Simulation summary

Formula, Space group, System, Theory, Remark, Result
Rb2Te3, "Pnma, #62", -, r2SCAN+SOC, -, spin splitting of the valence band 0.00 meV; linear spin-splitting coefficient for holes 0.00 eV Å; SOC-induced conduction-band spin splitting 0.00 meV; conduction band spin splitting parameter αc 0.00 eV Å
KLiCeS3, P21/m, -, r2SCAN+rVV10, -, C11 34.5 GPa; C12 19.5 GPa; C13 22.5 GPa; C22 82.5 GPa; C23 16.3 GPa; C33 57.2 GPa
Ba2MgB2O6, "R-3m, #166", "H_{i} defect, in the growth that favours it most", r2SCAN with HSE06 band edges, -, defect formation energy at the valence band maximum (q = +1) -1.12 eV; defect formation energy at the valence band maximum (q = -1) 5.62 eV
CaIrO3-type MgGeO3, -, P_{i} defect, "the study of a defect (r2SCAN, against HSE06's band edges, with one trapped carrier's self-interaction removed)", -, defect formation enthalpy at mid-gap EF under the growth conditions most favourable to the defect 4.42 eV
CdAsP, "I2_12_12_1, #24", "Ge_{P} defect, in the growth that favours it most", r2SCAN with HSE06 band edges, -, defect formation energy at the valence band maximum (q = +2) 1.42 eV; defect formation energy at the valence band maximum (q = +1) 1.08 eV; defect formation energy at the valence band maximum (q = 0) 1.45 eV; defect formation energy at the valence band maximum (q = -1) 1.62 eV
In3Au2Ba2, "C2/m, #12", -, r2SCAN, -, shear modulus G 16.4 GPa; elastic modulus 43.9 GPa; Poisson coefficient 0.34; ρ_calc 8.30 g/cm^3; bulk modulus of elasticity 43.8 GPa; universal elastic anisotropy (AU) 0.32
ordered CdSe0.75S0.25, "Pmn2_1, #31", "Fe_{Cd} defect, site 2a at 0 0.83 0.48, in the growth that favours it most", r2SCAN+rVV10 with HSE06 band edges, -, defect formation energy at the valence band maximum (q = +1) -0.45 eV; defect formation energy at the valence band maximum (q = 0) 0.46 eV; defect formation energy at the valence band maximum (q = -1) 2.94 eV
ordered Hf0.5Zr1.5Pd, "P4mm, #99", -, r2SCAN, -, cell volume per atom 20 Å^3/atom
InSiTe3, "P-31m, #162", "Sb_{Te} defect, in the growth that favours it most", r2SCAN+rVV10 with HSE06 band edges, -, defect formation energy at the valence band maximum (q = +1) 0.84 eV; defect formation energy at the valence band maximum (q = 0) 1.05 eV; defect formation energy at the valence band maximum (q = -1) 1.36 eV
IrFe3Sc2, "P6_3/mmc, #194", -, r2SCAN, "metallic, and in good metals electrons carry most of the heat", "Pugh ratio (K/G) 1.73; longitudinal sound velocity 5.26 km/s; transverse sound velocity 3.00 km/s; average sound velocity 3.34 km/s; TD 401 K; κL,min 1.0 W/(m K)"
melt-quenched amorphous As59S41, -, -, a learned potential, -, volumetric mass density 3.453 g/cm^3; atomic number density ρ0 36.261 atoms/nm³; MCN 2.594
SnPd5Ti6, "Immm, #71", -, r2SCAN, -, Ti–Pd nearest-neighbor distance 2.73 Å; Pd–Sn nearest-neighbor distance 2.83 Å